Simulation summary

compound & space group & functional & result \\
\hline
Sc$_4$AlC$_2$Bi & P$\bar{6}$m2, #187 & r2SCAN & energy above the hull (EAH) 78 meV per atom; atomisation energy per atom 5.30 eV atom⁻¹; total density of states (TDOS) at E$_F$ 0.33 per eV per atom; bare Sommerfeld coefficient 6.16 mJ/(mol K²); density ρ 5.00 g/cm^3; SOC-corrected formation energy -0.642 eV atom⁻¹ \\
PtAu2Zn4 & Cmmm & r2SCAN & energy above the hull (EAH) 53 meV per atom; atomisation energy per atom 2.93 eV atom⁻¹; total density of states (TDOS) at E$_F$ 0.29 per eV per atom; bare Sommerfeld coefficient 4.76 mJ/(mol K²); density ρ 12.4 g/cm^3; SOC-corrected formation energy -0.297 eV atom⁻¹ \\
La$_3$HfP$_5$ & P6$_3$/mcm, #193 & r2SCAN & energy above the hull (EAH) 95 meV per atom; atomisation energy per atom 5.36 eV atom⁻¹; total density of states (TDOS) at E$_F$ 0.24 per eV per atom; bare Sommerfeld coefficient 5.04 mJ/(mol K²); density ρ 6.19 g/cm^3; SOC-corrected formation energy -1.460 eV atom⁻¹ \\
Zr$_2$TiNiPd$_3$As$_4$ & Pm, #6 & r2SCAN & energy above the hull (EAH) 36 meV per atom; atomisation energy per atom 4.89 eV atom⁻¹; total density of states (TDOS) at E$_F$ 0.18 per eV per atom; bare Sommerfeld coefficient 4.6 mJ/(mol K²); density ρ 7.95 g/cm^3 \\